CrHfF6 in I4/mmm by G0W0@HSE06 → smallest same-spin direct gap from G0W0 on top of HSE06 6.71 eV, splitting between majority- and minority-spin conduction band edges in HSE06-based G0W0 0.00 eV, HSE06+G0W0 band gap 6.40 eV, VBM spin splitting (G0W0, HSE06 starting point) 0.00 eV